crystal; symmetry; theory; remark; result
SrAg4Sn; F-43m; AM05; -; "unit cell volume 501.6 Å³; number of atoms in the cell 24; volume per atom 20.90 Å³"
Hf3C2N; P-3m1; r2SCAN; -; "volume of the unit cell 73.32 Å³; number of formula units Z 1"
Ti6NbZn5; Cmmm; r2SCAN; -; volume of the unit cell (Z = 2) 377.0 Å³
C2H6Ca; P21/c; r2SCAN+D3(BJ); -; "unit cell volume (Z = 4) 323.4 Å³; volume per atom 8.983 Å³"
Pt3AgCu4; Pmm2; HSE03; -; "cell volume (Z = 1) 112.1 Å³; volume per atom 14.01 Å³"
TiZn2; I4/mmm; PET-OMat-S (machine-learned potential); -; unit cell volume (6 atoms) 91.40 Å³
NaZn2AlTe4; I-42m; PET-OMat-S (machine-learned potential); -; "cell volume V 516.1 Å³; number of atoms in the cell 16"
La2Mg7; R-3m; r2SCAN; -; unit cell volume (hexagonal axes, Z = 6) 1460 Å³
Mn2Fe3Co2; Cm; r2SCAN; doubtful; "cell volume V 170.7 Å³; number of atoms in the cell 14"
yuanjiangite (AuSn); -; PET-MAD-S 1.6 (machine-learned potential); -; volume of the conventional unit cell (Z = 2) 91.90 Å³
LiZr2Sb3; P-4m2; PET-OMAD-S (machine-learned potential); -; cell volume (Z = 1) 132.5 Å³
K2ZnS2O6; R-3m; SevenNet-0 (machine-learned potential); -; "unit cell volume (hexagonal axes) 469.5 Å³; number of atoms in the cell 33; volume per atom 14.23 Å³"
Au3MgZn2; P-3m1; r2SCAN+D4; -; unit cell volume (6 atoms) 96.47 Å³
BaPd2SbAs; I4/mmm; r2SCAN; -; cell volume (Z = 4) 461.2 Å³
Sc2S; I4/mmm; r2SCAN+SOC; -; cell volume V (12 atoms) 210.5 Å³
MgLaScIn; F-43m; SG4; -; unit cell volume (Z = 4) 411.6 Å³
CaTa2O6; P4/mmm; r2SCANh; -; "volume of the unit cell 119.9 Å³; number of formula units Z 1"
CoPt2; I4_1/amd; MEAM (force field); -; "cell volume 338.0 Å³; number of atoms in the cell 24"
Pb2GeO4 (lead orthogermanate); Pmc2_1; PBEsol; -; unit-cell volume (Z = 4) 478.8 Å³
BNbS4; I4_1/amd; PBEsol; -; volume of the conventional unit cell (24 atoms) 408.7 Å³
Sn2PbSiO8; Cmmm; r2SCAN; -; "conventional cell volume 271.5 Å³; number of atoms in the cell 24; volume per atom 11.31 Å³"
rocksalt lanthanum phosphide; Fm-3m; PBEsol; -; "volume of the unit cell 215.1 Å³; number of formula units Z 4; volume per atom 26.88 Å³"
PtFe; Pm-3m; PBE; not the ground state; cell volume V (Z = 1) 28.56 Å³
Ru5Ni6Co; Immm; PBEsol; -; "unit cell volume 280.3 Å³; number of atoms in the cell 24; volume per atom 11.68 Å³"
W2N; I41/amd; PBEsol; -; "conventional cell volume 142.9 Å³; number of formula units Z 4"
Sc4C; Cmce; PBEsol; -; cell volume (20 atoms) 396.5 Å³
ordered Ge0.5Si0.5O2; P2_1/c; PET-MAD-S 1.6+D3(BJ) (machine-learned potential); -; "volume of the conventional unit cell (12 atoms) 101.6 Å³; volume per atom 8.469 Å³"
B11 ZrAg; P4/nmm; r2SCAN+D3; -; volume of the unit cell (4 atoms) 78.52 Å³
InGaS2; P-6m2; PBE+D3(BJ); -; volume of the unit cell (8 atoms) 191.0 Å³
Ta6Au5C4; R-3m; r2SCAN; -; "unit-cell volume (hexagonal axes) 647.1 Å³; number of atoms in the cell 45"
paraelectric lithium tantalate; -; r2SCAN+U; -; "unit cell volume (hexagonal axes) 318.3 Å³; number of formula units Z 6; volume per atom 10.61 Å³"
Pb2Al2S3; P-3m1; r2SCAN; -; "unit cell volume (14 atoms) 345.0 Å³; volume per atom 24.64 Å³"